DFT results

Within r2SCAN, TiNb2Mo3 (#35) is found to have a lowest zone-center optical phonon frequency (negative if imaginary) of 64.96 cm-1.

Within PBEsol, RbNaAuSb (#40) (remark: doubtful) is found to have a static dielectric constant κ of 17.2.

Within HSE06, Hf4Nb4NiPd3 (#107) is found to have a theoretical band gap Eg of 0.00 eV.

Conduction-band electrons in InAlO3 (#194) was studied in r²SCAN + SOC, where its thermopower at room temperature for a doping level of 1e+18 cm⁻³ equals -337 uV/K, its thermopower at room temperature for a doping level of 1e+19 cm⁻³ equals -154 uV/K and its thermopower at room temperature for a doping level of 1e+20 cm⁻³ equals -43 uV/K.

Within r2SCAN, ZrTiSbP (#164) is found to have a theoretical band gap Eg of 0.00 eV.

Within r2SCAN, Co3S4 (Fd-3m) is found to have a K0 of 107 GPa.

A Ta–H defect pair (Ta_Mo–H_i) in molybdenite (MoS2) (#194) was studied in HSE06, where its net spin moment at charge 0 equals 0 μ_B.

Within r2SCAN, NaZn(SO4)F (#15) is found to have a conduction-band effective mass of 0.52 m0.

Within r²SCAN+rVV10, HgIn4P4S (R3m) (at 600 K) is found to have a median group speed of heat-carrying modes in the direction of best heat conduction of 1.4 km s⁻¹ and a median phonon lifetime (heat-carrying modes, κ_max direction) of 6.2 ps.

Within HSE06, KUBr5 (C2/c) is found to have a theoretical band gap Eg of 3.21 eV.

SrCo2P2 (#154) (on the lattice of SrIr2P2) was studied in r2SCAN, where its lowest zone-center optical phonon frequency (negative if imaginary) equals 96.17 cm-1.

Within r2SCAN, Nb2VAlB8 (P6/mmm) is found to have a ρλ figure of merit along the worst transport axis of 13.4 ×10⁻¹⁶ Ω m².

Ta2PtPd (#65) (+1.5% biaxial strain in the (001) plane) was studied in r2SCAN, where its distance from Pt to its farthest first-shell neighbor equals 2.877 Å and its εzz (z normal to the (001) plane) equals -0.845 %.

Within r²SCAN with HSE06 band edges, an O vacancy defect (Vac_O) in GeSi2O6 (#15) (site 8f at 0.11 0.12 0.55, in the growth that favours it most) (remark: further charges may be stable) is found to have an E_form (EF at midgap) of 1.48 eV.

Within r2SCAN, Zr5ZnSb3 (P63/mcm) is found to have a G-modulus of 75 GPa and an E-modulus of 187 GPa.

SrPd3AgAu (#187) was studied in r2SCAN, where its plasma frequency ωp equals 3.95 eV, its root-mean-square Fermi velocity equals 5.78 ×10⁵ m/s, its electrical resistivity times electron MFP equals 19.6 ×10⁻¹⁶ Ω m², its lowest Drude plasma frequency equals 3.54 eV, its max. plasma freq. equals 4.67 eV and its resistivity scaling figure of merit ρλ for the best axis equals 17.4 ×10⁻¹⁶ Ω m².

Within HSE06, ZrTiSe4 (#12) is found to have a theoretical band gap energy Eg of the free-standing monolayer of 0.57 eV.

TiNi2Si3(101) surface (#139) (3.7 Å film) was studied in HSE06 (remark: doubtful: it includes the strain energy of another functional's geometry), where its surface energy γ equals 2.02 J/m^2.

HfTeSe (C2/m) (at 600 K) was studied in r²SCAN+rVV10, where its a-axis lattice thermal conductivity equals 1.1 W/(m·K), its lattice contribution to the b-axis thermal conductivity equals 4.0 W/(m·K) and its κL along c equals 3.4 W/(m·K).

tetragonal FePt(101) on a rhombohedral IrF3(11-20) substrate was studied in r²SCAN+rVV10 (remark: this method failed a lab check: work of separation), where its interfacial work of separation equals 2.60 J/m^2.

Within r²SCAN + SOC, Sn5TeSe4 (#12) (remark: The undoped crystal's own electrons and holes change the coefficient by 10 μV/K or more up to 10¹⁸ per cm³ at 300 K, up to 10¹⁹ at 600 K and up to 10²⁰ at 900 K, and the second set's often at heavier doping and lower temperature too. Those values, of which some even have their sign reversed, hang on the gap, and on giving electrons and holes the same relaxation time. r2SCAN usually makes a gap too narrow. HSE06 gives these bands a gap of 0.14 eV) is found to have an intrinsic Seebeck coefficient at room temperature of -80 uV/K, an intrinsic Seebeck coefficient at 600 K of -28 uV/K and an intrinsic Seebeck coefficient at 900 K of 1 uV/K.

Cu2In (#15) (+1.2% biaxial strain in the (010) plane) was studied in CHGNet 0.3.0 (machine-learned potential), where its strain energy per atom equals 1.090 meV per atom and its average in-plane stress (tensile positive) equals 0.960 GPa.

Within r2SCAN, Ga2Al4O9 (#165) is found to have a static dielectric constant κ of 11.3.

Within r²SCAN+rVV10 shifted to the HSE06 gap, LuScCCl2 (#156) is found to have a theoretical absorption onset relative to the band gap of 0.27 eV, an energy at which direct absorption first reaches 10 per micrometre of 1.95 eV, an α_dir(589 nm) of 22 per μm and an ideal solar cell efficiency η (thickness L = 0.5 μm, direct absorption) of 20.4 %.